First-principles data

## trigonal Bi2SrZn2 in #164
r2SCAN+rVV10 results
V_zz(Sr): -0.06 ×10²¹ V/m²
Sr-site field-gradient asymmetry parameter: 0.00
abs(C_Q) for Sr: 0.421 MHz
highest nuclear quadrupole resonance frequency of strontium: 0.070 MHz
V_zz(Zn): 0.45 ×10²¹ V/m²
Zn-site field-gradient asymmetry parameter: 0.00